compound; space group; method; spin Hall conductivity (HSE06) [ħ/e S/cm]; HSE06 spin Hall conductivity with spin polarization parallel to the spin current [ħ/e S/cm]
AlIr3Y2; #166; HSE06, intrinsic part, bands filled at 300 K; 264; 244